DFT (PBEsol) predicts that tetragonal ZnRuBa2N (P4/mmm, #123) has a cell volume of 120.5 Å³ and a number of formula units Z of 1. mBEEF gives tetragonal NiCuZr4 (I422, #97) a volume of the unit cell of 219.9 Å³, a number of formula units Z of 2 and a volume per atom of 18.32 Å³. r2SCAN+rVV10 predicts that Ga2RuBr8 (C2/m) has a cell volume (Z = 2) of 639.5 Å³. r2SCAN+D3(BJ) gives tetragonal CuRbTe (P4/nmm, #129) a cell volume V (Z = 2) of 170.7 Å³. Stillinger-Weber (force field) predicts that Hg3ZnTe4 (Amm2) has a unit cell volume of 516.6 Å³ and a number of formula units Z of 2. MACE-MPA-0 (machine-learned potential) gives In2MnSnTe4 (I-42m) a unit-cell volume of 524.4 Å³, a number of formula units Z of 2 and a volume per atom of 32.78 Å³. vdW-DF3-opt2 gives cubic PbPtTi (F-43m, #216) a unit-cell volume of 248.5 Å³ and a number of formula units Z of 4. DFT-LDA gives HfS2 (Fm-3m) a conventional cell volume (Z = 4) of 227.5 Å³ and a volume per atom of 18.96 Å³. DFT (r2SCAN) predicts that CaCdSn (P-62m) has a unit-cell volume (Z = 3) of 238.2 Å³ and a volume per atom of 26.47 Å³. DFT (r2SCAN) gives cristobalite-type phosphorus oxynitride (I212121, #24) a cell volume V (12 atoms) of 149.2 Å³. DFT (PBEsol) gives rhombohedral CaBaTe2 (R-3m, #166) a cell volume V (hexagonal axes) of 435.4 Å³, a number of formula units Z of 3 and a volume per atom of 36.28 Å³. r2SCAN+U predicts that LaCuO3 (C2/m) has a conventional cell volume (Z = 2) of 141.9 Å³.